{"compound": "Mn2IrPd5", "space_group": "P4/mmm", "method": "r2SCAN", "maximum local magnetic moment [μ_B]": 4.16, "J_s [T]": 0.00, "magnitude of the spin polarisation of the Fermi-level density of states [%]": 0.00, "energy of the lowest non-ferromagnetic order relative to the ferromagnetic state [meV per magnetic atom]": -16}
{"compound": "rhombohedral FeSc2TaS6 (iron scandium tantalum sulfide)", "space_group": "No. 146", "method": "r²SCAN+rVV10", "maximum local magnetic moment [μ_B]": 3.08, "J_s [T]": 0.18, "magnitude of the spin polarisation of the Fermi-level density of states [%]": 79, "energy of the lowest non-ferromagnetic order relative to the ferromagnetic state [meV per magnetic atom]": 7}
{"compound": "hexagonal Zr2Cr3Si5 (zirconium chromium silicide)", "space_group": "No. 194", "method": "r2SCAN", "remark": "the magnetic order is undecided", "maximum local magnetic moment [μ_B]": 2.00, "J_s [T]": 0.00, "magnitude of the spin polarisation of the Fermi-level density of states [%]": 0.00}
{"compound": "MgNi4O8", "space_group": "R-3m", "method": "r²SCAN+U", "maximum local magnetic moment [μ_B]": 1.70, "J_s [T]": 0.00, "energy of the lowest non-ferromagnetic order relative to the ferromagnetic state [meV per magnetic atom]": -5}